First-principles data

With HSE03, we obtain for YCo2Mg3 (space group P6/mmm) a density of states within about 0.2 eV of the Fermi level of 0.549 states/eV per atom, a spin polarisation near the Fermi level of -12.41 %, an elastic constant C11 of 42.26 GPa, an elastic constant C12 of 95.33 GPa, an elastic constant C13 of 42.46 GPa and an elastic constant C33 of 104.2 GPa.

With r²SCAN, we obtain for BiMoO4 (space group Pnna) (remark: the magnetic order is undecided) a largest atomic moment of 0.48 μB, a magnetisation of 0.13 T, a size of the spin polarisation at Fermi level of 80 % and a lead of parallel spins over the best other order of 3 meV per magnetic atom.